At the SevenNet-l3i5 (machine-learned potential) level, ordered Hf0.5Zr0.5N (space group Cm) shows a cell volume of 383.1 Å³ and a number of atoms in the cell of 32.
At the HSE06 hybrid DFT level, Sc2SeS (space group R-3m) shows a cell volume V (hexagonal axes) of 225.8 Å³ and a number of formula units Z of 3.
At the PET-OMat-S (machine-learned potential) level, NiPtFe5Mn (space group Amm2) shows a conventional cell volume of 199.7 Å³ and a number of formula units Z of 2.
According to r2SCAN meta-GGA, Ir2YLu (space group Fm-3m) has a volume of the unit cell of 308.0 Å³ and a number of formula units Z of 4.
At the PET-MAD-S 1.6 (machine-learned potential) level, InGaSSe2 (space group Cc) shows a unit cell volume of 528.2 Å³ and a number of formula units Z of 4.
According to GGA-PBEsol, Nb4C3N (space group P4/mmm) has a cell volume V of 87.12 Å³ and a number of formula units Z of 1.
According to GFN1-xTB (tight binding), gallium monophosphide (GaP) has a cell volume (Z = 4) of 180.2 Å³.
At the r2SCAN+rVV10 level, HfY8N8F2 (space group R-3m) shows a conventional cell volume (hexagonal axes) of 797.4 Å³, a number of atoms in the cell of 57 and a volume per atom of 13.99 Å³.
According to GFN1-xTB (tight binding), GaB7N8 (space group Imm2) has a conventional cell volume of 335.4 Å³ and a number of formula units Z of 2.
According to r2SCAN+rVV10, AlIn2AsSe3 (space group Cm) has a volume of the unit cell of 380.9 Å³, a number of atoms in the cell of 14 and a volume per atom of 27.21 Å³.
At the GGA-PBEsol level, GaScAl2O6 (space group R3) shows a unit-cell volume (hexagonal axes) of 284.3 Å³ and a number of formula units Z of 3.
At the r2SCAN meta-GGA level, Ag5Pt (space group Cmmm) shows a volume of the conventional unit cell of 202.1 Å³ and a number of formula units Z of 2.
According to BEEF-vdW, YbNaS2 (space group R-3m) has a unit cell volume (hexagonal axes, Z = 3) of 274.8 Å³.
At the r2SCAN meta-GGA level, Ga2Ru2LaH (space group P4/mmm) shows a unit-cell volume (6 atoms) of 94.32 Å³.
At the r2SCAN meta-GGA level, Li2CaMgBrCl5 (space group P1) shows a cell volume of 223.8 Å³, a number of formula units Z of 1 and a volume per atom of 22.38 Å³.
At the r2SCAN meta-GGA level, Pd4LaSi2 (space group P4_2/mnm) shows a volume of the conventional unit cell of 238.3 Å³ and a number of atoms in the cell of 14.